| crystal | space group | theory | remark | result |
|---|---|---|---|---|
| GaHfO6Sb | P321 | r2SCAN+rVV10 | - | total magnetic moment 0.00 μB/formula unit |
| Mg4Mn4SnSi2Ge | I4mm | PBEsol+SOC | another spin order may be lower | total magnetic moment 9.27 μB/formula unit |
| AuFO15Pt7 | P31 | B3LYP | - | magnetic moment per formula unit 0.00 μB |
| S3SeSnV | P3m1 | rVV10+SOC | another spin order may be lower | magnetic moment per formula unit 1.03 μB |
| Al35As36Sn | P-3m1 | r2SCAN | - | net moment per formula unit 0.00 μB |
| Ag2Bi2Ca | P4/nmm | r2SCAN+rVV10 | - | total magnetic moment 0.00 μB/formula unit |
| Sc3Se2Si | C2/c | r2SCAN+rVV10 | - | M_tot per f.u. 0.00 μB |
| Ge2Ni2Np | P4/mmm | HSE06 | - | magnetic moment 0.01 μB/formula unit |
| huebnerite manganese tungstate | - | HSE06 | not the ground state | net magnetisation 5.00 μB per formula unit |
| AuMnNbS4 | Cm | r2SCAN+rVV10 | - | magnetic moment 0.00 μB per formula unit |
| TiCoNiAl | P4mm | PBEsol | another spin order may be lower | net magnetisation 0.72 μB per formula unit |
| Ag16Se32Si7TiZn8 | I-4 | r2SCANh | - | magnetic moment 0.00 μB/formula unit |